Calculations on the 237Np nuclear gamma resonance (NGR) spectrum of Ca4NpN4 (C2/m) with DFT-r2SCAN yield a Np Mössbauer shift δ (w.r.t. NpAl2) of -37 mm/s.